First-principles data

r2SCAN meta-GGA predicts that BaNb3O7N (Cm) has a Ba 5p orbital occupancy per atom of 5.9, a centroid of the occupied Ba 5p PDOS (E_VBM = 0) of -11.51 eV, a Nb 4d orbital occupancy per atom of 2.6, a centroid of the occupied Nb 4d PDOS (E_VBM = 0) of -4.24 eV, an O 2p orbital occupancy per atom of 4.9 and a centroid of the occupied O 2p PDOS (E_VBM = 0) of -3.36 eV.

HSE06 with spin–orbit coupling predicts that the Ge₀.₄₀₆₂₅Si₀.₅₉₃₇₅/Si heterojunction, (001) orientation, at the in-plane lattice constant of Si₀.₅Ge₀.₅ has an electron barrier from Ge0.40625Si0.59375 into Si of -0.339 eV, a hole barrier from Ge0.40625Si0.59375 into Si of 0.208 eV, a calculated energy gap of Ge0.40625Si0.59375 of 0.924 eV and a calculated energy gap of Si of 0.793 eV.

r2SCAN meta-GGA gives Y₆ZnIn₂ (P-62m, No. 189) a cell volume per atom of 28.6 A^3/atom.

r2SCAN+rVV10 predicts that cubic YB₆(111)/hexagonal GaN(11-20) (remark: this method failed a lab check: work of separation) has a work of separation W_sep of 1.92 J/m².

r2SCAN meta-GGA gives Ba4CuAu3 (Pmm2) a reflectance at 450 nm of 33 %, a reflectance at 550 nm of 42 %, a reflectance at 633 nm of 55 % and a reflectance at 650 nm of 57 %.

r2SCAN with HSE06 band edges gives the interface between crystalline HfVN₂ and a-Al₂O₃ (remark: a learned potential made the glass; doubtful) a Schottky barrier height for holes of 5.101 eV.

PET-OMAD-S (machine-learned potential) predicts that FeB-type ZrSi has an arithmetic mean of the Voigt and Reuss shear moduli of 90.13 GPa, an E_VRH of 220.6 GPa, a relative total energy (Cmcm phase taken as zero) of -1.44 meV atom⁻¹, a ν_H of 0.224, an isotropic aggregate V_P of 6.649 km s⁻¹ and a shear sound speed (polycrystalline) of 3.966 km s⁻¹.

r2SCAN with spin–orbit coupling gives ZrTi2Ni4Sb4 (I-42m) (remark: The undoped crystal's own electrons and holes change the coefficient by 10 μV/K or more up to 10¹⁸ per cm³ at 600 K and up to 10¹⁹ at 900 K, and the second set's often at heavier doping and lower temperature too. Those values, of which some even have their sign reversed, hang on the gap, and on giving electrons and holes the same relaxation time. HSE06 gives these bands a gap of 0.92 eV) an undoped conductivity σ along lattice vector a divided by scattering time τ at 600 K of 0.0059 ×10¹⁸ per Ω m s, an undoped conductivity σ along lattice vector a divided by scattering time τ at 900 K of 0.14 ×10¹⁸ per Ω m s, an undoped electrical conductivity over relaxation time along the c axis at 600 K of 0.011 ×10¹⁸ per Ω m s and an undoped electrical conductivity over relaxation time along the c axis at 900 K of 0.24 ×10¹⁸ per Ω m s.